Calculated properties

Compound, Symmetry, Functional, Conventional cell volume [Å³], Number of atoms in the cell
RbKCs₂Te₆, Cm, DFT-PBEsol, 806.3, 20